Computed values

r²SCANh predicts that Cu16Si8TeSe16S7 (Pm) has a unit cell volume (48 atoms) of 953.3 Å³.
r²SCAN+rVV10 gives orthorhombic cesium copper sulfide CsCuS (Cmcm) a unit cell volume (12 atoms) of 391.4 Å³.